rVV10 predicts that ZrTeSe2S2 [P-1] has a formation energy per atom of -0.7 eV/atom.
PET-MAD-S 1.6+D3(BJ) (machine-learned potential) gives ordered BiSbS₀.₅Te₂.₅ [P2/m, monoclinic] a G_Hill of 17.42 GPa, an E_VRH of 43.80 GPa and a ν (Hill average) of 0.257.
DFT (r2SCAN) gives intermetallic Sc₆Ir₅Zn [Immm, orthorhombic] a C_abs/V of a small sphere in water (400–700 nm) of 22 μm²/μm³ and a C_abs/V of a small sphere in water (700–1350 nm) of 3.7 μm²/μm³.
r2SCAN+U gives SrFe(SeO₄)₂ [P-1, triclinic] a principal EFG component V_zz at the Sr site of 0.82 ×10²¹ V/m², a η_Q(Sr) of 0.70, an abs(C_Q) for Sr of 6.04 MHz, a highest zero-field quadrupole resonance frequency of the Sr nuclei of 0.966 MHz, a principal EFG component V_zz at the Fe site of 20.3 ×10²¹ V/m² and a η_Q(Fe) of 0.01.
PBEsol+DMFT at 600 K with a fixed double counting, paramagnetic gives intermetallic Nb₄Mn₆NiBe [P-3m1, trigonal] (double counting: fixed, bands: pbesol, kelvin: 600) an energy gap from paramagnetic DMFT of 0.0 eV, an effective mass enhancement from dynamical mean-field theory of 1.35, an electronic specific heat coefficient γ per formula unit from dynamical mean-field theory of 20.0 mJ/(mol K²), a maximum single-axis long-lived local moment of the paramagnetic phase from DMFT of 0.36 μ_B and a largest equal-time local moment along one axis in DMFT of 2.01 μ_B.
G0W0 with spin-orbit coupling predicts that ordered CdTe₀.₇₅Se₀.₂₅ [P-43m, cubic] has a computed E_gap of 1.4 eV.
r2SCAN+rVV10 gives the (101) facet of Sr₂MnSb₂ (strontium manganese antimonide) [Pnma, orthorhombic] (terminated by 2 Sr over 2 Mn, 2 Sr, Sb, 2 Sb, 2 Sr, 2 Sb, Sr₂Sb₂, SrSb₂ and MnSb₃, from the bulk band edges) a surface electron affinity (EA) of 2.0 eV.
hybrid DFT (HSE06) gives KCaIBr2 [Cmcm] a computed E_gap of 4.8 eV.
r2SCAN+rVV10 gives Tl₃Pu₂SbSe₆ [C2/m, monoclinic] an energy above hull (E_hull) of 4 meV per atom, an energy of cohesion of 3.84 eV/atom, a calculated density of 7.99 g cm⁻³ and a formation energy E_f calculated with spin–orbit coupling (SOC) of -1.003 eV/atom.
r2SCAN+rVV10 predicts that Na₃NdAc₂Se₆ (sodium neodymium actinium selenide) [C2/m, monoclinic] (remark: 4f levels left out) has a computed E_gap of 2.4 eV.
hybrid DFT (HSE06) predicts that AgBC₄N₄ (silver tetracyanoborate) [P-43m, cubic] (-1.6% strain applied along the [001] axis) has a computed minimum direct band gap of 6.131 eV, a strain energy of 0.119 meV per atom and a uniaxial stress (tension positive) of -0.099 GPa.
DFT (r2SCAN) predicts that tin substituting for gallium adjacent to an indium vacancy in InGaZnO₄ (IGZO) [P2/m, monoclinic] (ordered mixed crystal) (remark: Sn_Ga–v_In(-1) can rearrange into a lower defect; Sn_Ga–v_In can rearrange into a lower defect) has an E_b (positive = bound) for Sn_Ga⁺ + V_In²⁻ → (Sn_Ga-V_In)⁻ of 0.71 eV.
r2SCAN with HSE06 band edges gives cobalt substituting for zirconium in wurtsalt ZnZrN₂ (host decomposition products as atomic reservoirs) a formation energy (charge +3, Fermi level at VBM) of 3.06 eV, a formation energy (charge +2, Fermi level at VBM) of 3.28 eV, a formation energy (charge +1, Fermi level at VBM) of 3.55 eV, a formation energy (charge 0, Fermi level at VBM) of 4.08 eV, a formation energy (charge -1, Fermi level at VBM) of 4.81 eV and a formation energy (charge -2, Fermi level at VBM) of 6.12 eV.
DFT (r2SCAN) gives Pd3Pt2Ag [P4/mmm] a magnetization M of 0.2 μB per atom.
hybrid DFT (HSE06) gives WRuAl2 [Amm2] (on the lattice of WRuIr2) a computed E_gap of 0.0 eV.
r2SCAN+U gives LiVO₂ (lithium vanadium oxide) [C2/m, monoclinic] (evaluated at temperature T = 300 K) a median phonon mean free path for heat conduction of 13 nm, a median speed of heat-carrying phonons of 4.4 km/s and a median lifetime of heat-carrying phonons of 2.9 ps.